crystal & symmetry & functional & result \\
\hline
FrReCl$_6$ & C2/c & r2SCAN+rVV10 & nearest neighbours (Re–Cl) 2.31 Å; nearest neighbours (Fr–Cl) 3.57 Å \\
Ti$_8$C$_3$N$_3$S$_2$ & P-3m1 & DFT (r2SCAN) & nearest neighbours (Ti–C) 2.09 Å; nearest neighbours (Ti–N) 2.11 Å; nearest neighbours (Ti–S) 2.47 Å \\
Hf2PN & P63/mmc & DFT (r2SCAN) & nearest neighbours (Hf–N) 2.29 Å; nearest neighbours (Hf–P) 2.61 Å \\
SrRhPtGa$_2$ & P4/nmm & DFT (r2SCAN) & nearest neighbours (Rh–Ga) 2.48 Å; nearest neighbours (Pt–Ga) 2.55 Å; nearest neighbours (Sr–Rh) 3.26 Å \\
Sr$_3$W$_5$N$_{12}$ & Ia-3d & DFT (r2SCAN) & nearest neighbours (W–N) 1.87 Å; nearest neighbours (Sr–N) 2.58 Å \\
C$_{17}$H$_{14}$FNO$_3$ & P2$_1$ & r2SCAN+rVV10 & nearest neighbours (C–H) 1.08 Å; nearest neighbours (C–O) 1.20 Å; nearest neighbours (C–N) 1.38 Å; nearest neighbours (C–C) 1.39 Å; nearest neighbours (C–F) 1.40 Å \\
Ti6Al2N & I4/mmm & DFT (r2SCAN) & nearest neighbours (Ti–N) 2.08 Å; nearest neighbours (Ti–Al) 2.87 Å \\
ScIrSn$_2$ & Cmcm & DFT (r2SCAN) & nearest neighbours (Ir–Sn) 2.71 Å; nearest neighbours (Sc–Ir) 2.92 Å \\
NdRh3B & Pm-3m & DFT (r2SCAN) & nearest neighbours (Rh–B) 2.11 Å; nearest neighbours (Nd–Rh) 2.99 Å \\
CaCr2S4 & Imma & DFT (r2SCAN) & nearest neighbours (Cr–S) 2.41 Å; nearest neighbours (Ca–S) 2.70 Å \\
Na3PtSb2 & Immm & r2SCAN+rVV10 & nearest neighbours (Pt–Sb) 2.67 Å; nearest neighbours (Na–Pt) 3.11 Å; nearest neighbours (Na–Sb) 3.20 Å \\
Ca2Pd4InSb3 & P-4m2 & DFT (r2SCAN) & nearest neighbours (Pd–Sb) 2.59 Å; nearest neighbours (Pd–In) 2.70 Å; nearest neighbours (Ca–Sb) 3.37 Å \\